Calculated properties

We ran PBEsol, from the optical spectrum on Ca2Mg17 in R-3m (wavelength: 350, thickness: 10) and found that its ωp,intra is 4.36 eV.

We ran r2SCAN, from the optical spectrum on Sc2MgGaC in P4/mmm and found that its ωp,intra is 4.12 eV.

We ran r2SCAN, from the optical spectrum on Ba2BiSb2 in Immm and found that its ωp,intra is 3.67 eV.

When BaIn2Pb2 in C2/m is calculated with r2SCAN, from the optical spectrum, the ωp,intra is 4.68 eV.

We ran r2SCAN, from the optical spectrum on YAl2 in Fd-3m and found that its ωp,intra is 3.74 eV.

When NaHfS2 in R-3m is calculated with r2SCAN+rVV10, from the optical spectrum, the ωp,intra is 4.27 eV.

When Sc3CuC4 in Immm is calculated with r2SCAN, from the optical spectrum, the ωp,intra is 3.20 eV.

When LiSb2 in Fm-3m is calculated with r2SCAN, from the optical spectrum, the ωp,intra is 10.00 eV.